{"formula": "trigonal HfSn2S2Se4", "sg": "P3m1", "xc": "HSE06+D3(BJ)", "calculated smallest valence-to-conduction band gap at the same k-point [eV]": 1.626, "hole effective mass (harmonic mean over directions) [m₀]": 0.602}